DFT results

Calculations on monoclinic LiMnO2 [C2/m] with DFT-PBEsol (remark: not the ground state) yield a total magnetic moment of 4.00 μB/formula unit.
Calculations on Fr$_{2}$MoAuI$_{6}$ (francium molybdenum gold iodide) [Fm$\bar{3}$m] with mBJ (remark: another spin order may be lower) yield a total spin moment per formula unit of 3.0 μB.
With r2SCAN+U, we obtain for Ra$_{2}$U$_{2}$O$_{7}$ (radium uranium oxide) [Imma] a net magnetic moment of 0.00 μB per formula unit.
Calculations on FeCo3B2 [Fmm2] with DFT-PBEsol yield a total spin moment of 4.79 μB per formula unit.
With DFT-r2SCAN, we obtain for CsKCd$_{3}$O$_{4}$ (cesium potassium cadmium oxide) [Cm] a net magnetic moment of 0.00 μB/formula unit.
With r2SCANh, we obtain for Bi$_{8}$GaIr$_{7}$O$_{32}$ (bismuth gallium iridium oxide) [P1] (remark: the magnetic order is undecided) a total magnetization per formula unit of 2.00 μB.
Calculations on Fe$_{6}$Al$_{2}$C (iron aluminum carbide) [I4/mmm] with DFT-r2SCAN yield a net magnetic moment of 13.52 μB per formula unit.
With DFT-r2SCAN, we obtain for CuCd$_{2}$AlS$_{4}$ (copper cadmium aluminum sulfide) [I$\bar{4}$] a magnetic moment per formula unit of 0.00 μB.
Calculations on Cu$_{8}$HfTa$_{7}$O$_{24}$ (copper hafnium tantalum oxide) [P2] with DFT-r2SCAN (remark: the magnetic order is undecided) yield a magnetic moment of 1.00 μB per formula unit.
With DFT-PBE, we obtain for LuSc$_{2}$CoSi$_{3}$ (lutetium scandium cobalt silicide) [C2/m] a net moment per formula unit of 0.00 μB.
With LDA+U, we obtain for AsMn$_{2}$SbO$_{6}$ [R3m] (remark: another spin order may be lower) a total magnetic moment per formula unit of 8.0 μB.
With r2SCAN+rVV10, we obtain for TaMoSe$_{4}$ (tantalum molybdenum selenide) [Pmmn] a net moment per formula unit of 0.00 μB.
With DFT-r2SCAN, we obtain for Ti$_{3}$VO$_{8}$ (titanium vanadium oxide) [C222] a net magnetic moment of 1.00 μB/formula unit.
With r2SCAN0, we obtain for BaFe$_{12}$O$_{19}$ (barium hexaferrite) [P6$_{3}$/mmc] a magnetic moment of 20.00 μB per formula unit.
With DFT-r2SCAN, we obtain for the Rb-Ca-Bi compound RbCaBi [P4/nmm] a net moment per formula unit of 0.00 μB.
With DFT-PBE, we obtain for YCo2Si [P63/mmc] a magnetic moment per formula unit of 0.00 μB.